GGA-PBEsol run on ordered Ga0.5In0.5N (I-42d, #122) (remark: without LO-TO splitting) finished: highest-frequency Γ mode without LO–TO splitting = 631 cm^-1
r²SCAN run on NaAgO2 (C2/m) finished: ρ = 5.23 g cm⁻³, atomization energy per atom = 3.20 eV per atom
linear response in r2SCAN run on B1 HfN finished: electron-phonon coupling constant λ (r2SCAN) = 0.96
r²SCAN run on Lu2MgO4 (Fd-3m) finished: net spin moment = 0.00 Bohr magnetons per atom
GGA-PBEsol run on ordered AlSb0.5As0.5 (P-4m2, #115) finished: V/N = 26.0 Å³/atom
GGA-PBE run on ReP2 (Pnnm, #58), ISPIN = 1 finished: V/N = 15.4 Å³/atom
r2SCAN+rVV10 run on NaMgF3 (Pnma) finished: frequency of the lowest Γ-point optical mode = 102 cm^-1, highest phonon frequency at Γ with the non-analytical term correction = 605 cm^-1
RPBE run on Pt2Si (I4/mmm), at 3 GPa finished: lowest zone-centre optic mode frequency (negative when imaginary) = 130.9 cm^-1
r2SCAN+rVV10 run on Pd3Se5Cl (P-1) finished: ρ = 6.29 g cm⁻³, signed distance to the hull of all other phases (positive above) = 27 meV/atom, atomization energy per atom = 3.50 eV per atom
r2SCAN+rVV10 run on RhSbO4 (I41md, #109) finished: V/N = 11.1 Å³/atom
r²SCAN run on Ga2S3 (C2, #5) finished: electronic contribution to the dielectric constant = 5.75; vs observed: Ga2S3 (γ, F-43m): electronic permittivity = 5.8 (298 K, infrared reflectivity)
LDA (VWN) run on Na3ScIn2S6 (C2/m, #12) (remark: doubtful) finished: electron band mass = 0.56 m_e